{"compound": "ZrMnGe₂", "space_group": "Pbam, #55", "method": "r2SCAN", "volume of the conventional unit cell [Å³]": 790.6, "number of atoms in the cell": 48}